* TeP2O6ClF [P3]: HLE16 (remark: doubtful) conduction-band effective mass 3.14 m_e
* barium manganese iridium oxide Ba2MnIrO6 [Fm-3m]: r2SCAN+U magnetic moment 0.2 μ_B/atom
* barium thulium zinc oxide BaTm2ZnO5 [Pnma], evaluated at temperature T = 300 K: DFT (r2SCAN) κL,a 4.2 W/m-K, phonon thermal conductivity along b 5.2 W/m-K, lattice thermal conductivity along the c axis 4.3 W/m-K
* Pb2O(OH)I [C2/m], negative charge carriers (e⁻): r2SCAN + spin-orbit coupling peak relaxation-time-normalized power factor at room temperature with S at least 100 μV K⁻¹ in absolute value 5.3 ×10¹⁰ W/(m K² s)
* AgZnAsO4 [I-4], negative charge carriers (e⁻): r2SCAN + spin-orbit coupling thermoelectric power at 900 K and a carrier density of 1e+18 cm⁻³ -505 μV K⁻¹, thermoelectric power at 900 K and a carrier density of 1e+19 cm⁻³ -310 μV K⁻¹, thermoelectric power at 900 K and a carrier density of 1e+20 cm⁻³ -134 μV K⁻¹
* La-Pd-Ga compound La2PdGa8 [P4/mmm]: DFT (r2SCAN) main component Vzz of the EFG tensor at La 0.29 ×10²¹ V/m², EFG asymmetry parameter η at the La site 0.00, absolute value of eQV_zz/h at the lanthanum nucleus 1.42 MHz, highest zero-field quadrupole resonance frequency of the La nuclei 0.305 MHz, main component Vzz of the EFG tensor at Pd -2.46 ×10²¹ V/m², EFG asymmetry parameter η at the Pd site 0.00
* La4Pd2Ga5 [P2/m]: DFT (r2SCAN) 44 component of the elastic stiffness tensor in Voigt notation 35.0 GPa, 55 component of the elastic stiffness tensor in Voigt notation 26.7 GPa, 66 component of the elastic stiffness tensor in Voigt notation 24.9 GPa, 15 component of the elastic stiffness tensor in Voigt notation 4.0 GPa, 25 component of the elastic stiffness tensor in Voigt notation -1.8 GPa, 35 component of the elastic stiffness tensor in Voigt notation 1.8 GPa
* Bi2Se2S [Pnma], Se_i center: r2SCAN+rVV10 with HSE06 band edges (2+/0) defect level above the top of the valence band 0.64 eV, (2+/0) defect level below the bottom of the conduction band 0.89 eV, (0/2-) defect level above the top of the valence band 1.43 eV, (0/2-) defect level below the bottom of the conduction band 0.10 eV
* Nb-Au-Zn compound NbAuZn [P4/nmm]: DFT (r2SCAN) ΔEf -0.1 eV atom⁻¹
* cesium potassium calcium hydride CsKCaH4 [I4mm]: DFT (r2SCAN) splitting of the top two valence bands 0.22 eV
* platinum vanadium oxide PtVO4 [I41md]: Boltzmann equation in r2SCAN+U (remark: without scattering by spins) lattice thermal conductivity anisotropy κ_max/κ_min at room temperature (r2SCAN+U, BTE) 1.53, minimum over directions of the lattice thermal conductivity κl at room temperature from Boltzmann transport using r2SCAN with a Hubbard U correction 22.51 W/m-K, average lattice thermal conductivity at room temperature from the Boltzmann transport equation with r2SCAN+U 26.50 W/m-K
* Pnnm Bi2O2S(011) on P4mm BaTiO3(100): r2SCAN+rVV10 with HSE06 band edges valence band step from the substrate to the film 1.05 eV
* Kr [Fm-3m], at 1 GPa: DD-RSH-CAM calculated band gap 12.1 eV; vs measured: Kr (solid, Fm-3m) at ambient pressure: band gap = 11.6 eV (single crystal)
* barium palladium silicide BaPdSi3 [I4mm], (100) face, 6.6 Å thick film: MS-PBEl (remark: doubtful: it includes the strain energy of another functional's geometry) surface energy 0.7 J m⁻²
* Hf3SiO8 [I-42m]: DFT (r2SCAN) most intense Raman peak 364 cm^-1, area fraction of the most intense Raman line in per cent 22, scattering efficiency of the strongest Raman line 58 ×10⁻⁹ per cm per sr, Raman scattering efficiency dS/dΩ summed over all modes 260 ×10⁻⁹ per cm per sr, mean optical dielectric constant 4.35
* calcium yttrium sulfide Ca2YS3 [P-3m1]: DFT (PBEsol) density of states N(E) averaged over approximately EF ± 0.2 eV 0.215 states/eV per atom, G_Hill 49.08 GPa, VRH-averaged elastic modulus E 120.5 GPa, second-order elastic constant C11 136.4 GPa, second-order elastic constant C12 36.15 GPa, second-order elastic constant C13 48.99 GPa